Simulation summary

MgSb₂O₆(100) on top of cubic GaN(100), lattice match 2; r2SCAN+rVV10; work of separation: 3.46 J/m²; shortest distance across: 1.88 Å; interface dipole: -0.761 eV
Ag(100) on top of SrCN₂(011̄2), lattice match 2; r2SCAN+rVV10 (remark: this method failed a lab check: work of separation); work of separation: 0.592 J/m²